Task: estimate the r²SCANh result for Cu6Cd6Al5GeS18 (space group No. 1).
Answer: conventional cell volume (Z = 2) 1487 Å³

Q: What does r²SCAN+rVV10 give for Cu2ZrBr6 (space group No. 148)?
A: The cell volume (hexagonal axes) is 721.7 Å³ and the number of formula units Z is 3.